First-principles data

* InPt$_{5}$As [P4/mmm]: r2SCAN E$_{form}$ -0.40 eV/atom
* potassium enneahydridorhenate (K$_{2}$ReH$_{9}$) [P-62m]: RPBE E$_{form}$ -0.20 eV/atom
* Ga$_{2}$Si$_{2}$O$_{7}$ [C2/m]: r2SCAN E$_{form}$ -2.53 eV/atom
* AuLaTe$_{2}$ [C2/m]: r2SCAN E$_{form}$ -1.10 eV/atom